{"compound": "monoclinic SrHfPtAu₂", "space_group": "P2₁/m, #11", "method": "PET-MAD, harmonic, on a structure that the potential relaxed and DFT didn't", "upper-to-lower edge frequency ratio of the lowest phonon band gap (machine-learning potential, 1 if no gap)": 1, "vibrational zero-point energy calculated with a machine learning force field [meV per atom]": 17.6, "vibrational entropy at 298 K from a machine-learning potential [J/(mol K)]": 235.0}
{"compound": "B2 RuGa", "space_group": "Pm-3m", "method": "PBEsol", "mean coefficient of linear thermal expansion at T = 300 K [×10⁻⁶ K⁻¹]": 10.27, "Grüneisen parameter at 300 K": 2.350, "heat capacity at constant pressure (300 K) [J/(mol K)]": 49.22, "entropy at 298.15 K [J/(mol K)]": 65.48}
{"compound": "orthorhombic LuCo₂Tl", "space_group": "Pmma, #51", "method": "PBEsol, harmonic, at constant volume", "harmonic Cv(298 K) from PBEsol [J/(mol K)]": 96.0}
{"compound": "YMgIn", "space_group": "P-62m", "method": "r2SCAN", "Cv (T = 50 K) [J/(mol K)]": 26.4, "Cv (T = 100 K) [J/(mol K)]": 51.9, "Cv (T = 200 K) [J/(mol K)]": 67.5, "Cv (T = 298 K) [J/(mol K)]": 71.4, "Cv (T = 600 K) [J/(mol K)]": 73.8, "Cv (T = 1000 K) [J/(mol K)]": 74.4}
{"compound": "trigonal dichromium carbide (Cr₂C)", "space_group": "P3̄1m, #162", "method": "r2SCAN", "energy above the convex hull [meV per atom]": 21, "atomisation energy per atom [eV/atom]": 4.84, "Fermi-level density of states [per eV per atom]": 0.27, "bare Sommerfeld coefficient [mJ/(mol K²)]": 1.89, "density [g/cm3]": 6.15}
{"compound": "Ga5P2As2Sb", "space_group": "Imm2", "method": "PBEsol", "frequency of the lowest Γ-point optical mode (negative values denote imaginary frequencies) [cm^-1]": 49.15, "mean coefficient of linear thermal expansion at T = 300 K [×10⁻⁶ K⁻¹]": 4.971, "Grüneisen parameter at 300 K": 0.628, "heat capacity at constant pressure (300 K) [J/(mol K)]": 229.3, "entropy at 298.15 K [J/(mol K)]": 323.7}
{"compound": "monoclinic Ba₂PrRuO₆", "space_group": "C2/m, #12", "method": "r2SCAN", "Cv (T = 50 K) [J/(mol K)]": 56, "Cv (T = 100 K) [J/(mol K)]": 114, "Cv (T = 200 K) [J/(mol K)]": 178, "Cv (T = 298 K) [J/(mol K)]": 208, "Cv (T = 600 K) [J/(mol K)]": 237, "Cv (T = 1000 K) [J/(mol K)]": 245}
{"compound": "orthorhombic V₂MoB₄", "space_group": "Immm, #71", "method": "r2SCAN", "energy above the convex hull [meV per atom]": 52, "atomisation energy per atom [eV/atom]": 6.38, "Fermi-level density of states [per eV per atom]": 0.37, "bare Sommerfeld coefficient [mJ/(mol K²)]": 6.09, "density [g/cm3]": 6.47}
{"compound": "CaY2Sn9", "space_group": "P4/mmm", "method": "r2SCAN", "energy above the convex hull [meV per atom]": 68, "atomisation energy per atom [eV/atom]": 3.69, "Fermi-level density of states [per eV per atom]": 0.54, "bare Sommerfeld coefficient [mJ/(mol K²)]": 15.2, "density [g/cm3]": 6.81, "formation energy with SOC [eV/atom]": -0.387}
{"compound": "cubic La₁₂Fe₆Ge", "space_group": "Im3̄, #204", "method": "r2SCAN", "energy above the convex hull [meV per atom]": 191, "atomisation energy per atom [eV/atom]": 4.09, "Fermi-level density of states [per eV per atom]": 1.00, "bare Sommerfeld coefficient [mJ/(mol K²)]": 44.8, "density [g/cm3]": 6.43}
{"compound": "orthorhombic cesium lead tribromide (CsPbBr3)", "method": "r2SCAN+rVV10", "Cv (T = 50 K) [J/(mol K)]": 91.0, "Cv (T = 100 K) [J/(mol K)]": 113.5, "Cv (T = 200 K) [J/(mol K)]": 121.5, "Cv (T = 298 K) [J/(mol K)]": 123.5, "Cv (T = 600 K) [J/(mol K)]": 124.5, "Cv (T = 1000 K) [J/(mol K)]": 124.5}
{"compound": "monoclinic La₄Al", "space_group": "C2/m, #12", "method": "r2SCAN", "energy above the convex hull [meV per atom]": 46, "atomisation energy per atom [eV/atom]": 4.02, "Fermi-level density of states [per eV per atom]": 0.86, "bare Sommerfeld coefficient [mJ/(mol K²)]": 10.10, "density [g/cm3]": 5.87}
{"compound": "Sc2TeSe2", "space_group": "Immm", "method": "r2SCAN+rVV10", "Cv (T = 50 K) [J/(mol K)]": 41.5, "Cv (T = 100 K) [J/(mol K)]": 83.5, "Cv (T = 200 K) [J/(mol K)]": 111.0, "Cv (T = 298 K) [J/(mol K)]": 118.0, "Cv (T = 600 K) [J/(mol K)]": 123.0, "Cv (T = 1000 K) [J/(mol K)]": 124.0}
{"compound": "BaCa3Se4", "space_group": "P63/mmc", "method": "r2SCAN+rVV10", "Cv (T = 50 K) [J/(mol K)]": 69.6, "Cv (T = 100 K) [J/(mol K)]": 142.4, "Cv (T = 200 K) [J/(mol K)]": 182.4, "Cv (T = 298 K) [J/(mol K)]": 191.2, "Cv (T = 600 K) [J/(mol K)]": 197.6, "Cv (T = 1000 K) [J/(mol K)]": 198.4}
{"compound": "rhombohedral K₆PtAs₂", "space_group": "R3̄m, #166", "method": "r2SCAN+rVV10", "energy above the convex hull [meV per atom]": 23, "atomisation energy per atom [eV/atom]": 2.41, "Fermi-level density of states [per eV per atom]": 0.04, "bare Sommerfeld coefficient [mJ/(mol K²)]": 0.81, "density [g/cm3]": 3.46, "formation energy with SOC [eV/atom]": -0.423}
{"compound": "La3Mg2Zn", "space_group": "Cmmm", "method": "r2SCAN", "energy above the convex hull [meV per atom]": 11, "atomisation energy per atom [eV/atom]": 2.97, "Fermi-level density of states [per eV per atom]": 1.04, "bare Sommerfeld coefficient [mJ/(mol K²)]": 14.70, "density [g/cm3]": 4.96}
{"compound": "VSn2PtS8", "space_group": "P-3m1", "method": "PBEsol+DMFT", "electronic specific heat coefficient [mJ/(mol K²)]": 47.52}
{"compound": "tetragonal MgNiPt₆", "space_group": "P4/mmm, #123", "method": "r2SCAN", "energy above the convex hull [meV per atom]": 16, "atomisation energy per atom [eV/atom]": 5.41, "Fermi-level density of states [per eV per atom]": 0.89, "bare Sommerfeld coefficient [mJ/(mol K²)]": 16.88, "density [g/cm3]": 17.65, "formation energy with SOC [eV/atom]": -0.332}
{"compound": "tetragonal RuPt", "space_group": "P4/mmm, #123", "method": "PBEsol+DMFT", "electronic specific heat coefficient [mJ/(mol K²)]": 7.472}
{"compound": "rhombohedral Ga₃VO₇", "space_group": "R3m, #160", "method": "r2SCAN", "50 K vibrational entropy [J/(mol K)]": 14, "100 K vibrational entropy [J/(mol K)]": 52, "200 K vibrational entropy [J/(mol K)]": 135, "298 K vibrational entropy [J/(mol K)]": 207, "600 K vibrational entropy [J/(mol K)]": 366, "1000 K vibrational entropy [J/(mol K)]": 497}
{"compound": "amorphous Fe-B-P (13 at.% B and 8 at.% P, balance Fe)", "method": "r2SCAN", "remark": "a learned potential made the glass", "vibrational entropy at 300 K [k_B per atom]": 3.18, "zero-point energy [meV per atom]": 45.4}
{"compound": "rhombohedral TiPtBi", "space_group": "R3̄m, #166", "method": "r2SCAN+rVV10", "energy above the convex hull [meV per atom]": 83, "atomisation energy per atom [eV/atom]": 5.11, "Fermi-level density of states [per eV per atom]": 0.54, "bare Sommerfeld coefficient [mJ/(mol K²)]": 3.78, "density [g/cm3]": 10.77, "formation energy with SOC [eV/atom]": -0.554}
{"compound": "monoclinic Y₆PSe₂S₃", "space_group": "C2/m, #12", "method": "r2SCAN", "energy above the convex hull [meV per atom]": 11, "atomisation energy per atom [eV/atom]": 5.66, "Fermi-level density of states [per eV per atom]": 0.37, "bare Sommerfeld coefficient [mJ/(mol K²)]": 10.6, "density [g/cm3]": 5.07}
{"compound": "orthorhombic iron diantimonide (FeSb₂)", "space_group": "Pnnm, #58", "method": "r2SCAN", "frequency of the lowest Γ-point optical mode (negative values denote imaginary frequencies) [cm^-1]": 93.49, "mean coefficient of linear thermal expansion at T = 300 K [×10⁻⁶ K⁻¹]": 9.205, "Grüneisen parameter at 300 K": 1.564, "heat capacity at constant pressure (300 K) [J/(mol K)]": 71.79, "entropy at 298.15 K [J/(mol K)]": 97.23}
{"compound": "MoNi2Si2", "space_group": "I4/mmm", "method": "PBEsol+DMFT", "electronic specific heat coefficient [mJ/(mol K²)]": 3.570}
{"compound": "cubic ScCo₄Cu", "space_group": "F4̄3m, #216", "method": "r2SCAN", "energy above the convex hull [meV per atom]": 71, "atomisation energy per atom [eV/atom]": 4.55, "Fermi-level density of states [per eV per atom]": 0.74, "bare Sommerfeld coefficient [mJ/(mol K²)]": 10.38, "density [g/cm3]": 7.52}
{"compound": "tetragonal Pt₂MnAl", "space_group": "P4/mmm, #123", "method": "r2SCAN", "energy above the convex hull [meV per atom]": 20, "atomisation energy per atom [eV/atom]": 5.46, "Fermi-level density of states [per eV per atom]": 0.18, "bare Sommerfeld coefficient [mJ/(mol K²)]": 1.72, "density [g/cm3]": 13.52, "formation energy with SOC [eV/atom]": -0.890}
{"compound": "monoclinic Cu₂CdSiSe₃S", "space_group": "Cm, #8", "method": "r2SCAN", "Cv (T = 50 K) [J/(mol K)]": 67.2, "Cv (T = 100 K) [J/(mol K)]": 124.0, "Cv (T = 200 K) [J/(mol K)]": 169.6, "Cv (T = 298 K) [J/(mol K)]": 184.0, "Cv (T = 600 K) [J/(mol K)]": 195.2, "Cv (T = 1000 K) [J/(mol K)]": 198.4}
{"compound": "tetragonal LaMgZnGa₂", "space_group": "I4̄m2, #119", "method": "r2SCAN", "energy above the convex hull [meV per atom]": 7, "atomisation energy per atom [eV/atom]": 3.11, "Fermi-level density of states [per eV per atom]": 0.28, "bare Sommerfeld coefficient [mJ/(mol K²)]": 3.30, "density [g/cm3]": 5.81}
{"compound": "monoclinic Sr₃ReO₆", "space_group": "P2₁/c, #14", "method": "r2SCAN", "energy above the convex hull [meV per atom]": 24, "atomisation energy per atom [eV/atom]": 5.68, "Fermi-level density of states [per eV per atom]": 0.09, "bare Sommerfeld coefficient [mJ/(mol K²)]": 2.1, "density [g/cm3]": 6.17, "formation energy with SOC [eV/atom]": -2.679}
{"compound": "orthorhombic Y₃Co₃Sn", "space_group": "Cmcm, #63", "method": "PBEsol+DMFT", "electronic specific heat coefficient [mJ/(mol K²)]": 29.827}
{"compound": "half-Heusler HfRhBi", "method": "r2SCAN", "50 K vibrational entropy [J/(mol K)]": 13.5, "100 K vibrational entropy [J/(mol K)]": 42.9, "200 K vibrational entropy [J/(mol K)]": 86.7, "298 K vibrational entropy [J/(mol K)]": 114.9, "600 K vibrational entropy [J/(mol K)]": 165.9, "1000 K vibrational entropy [J/(mol K)]": 204.0}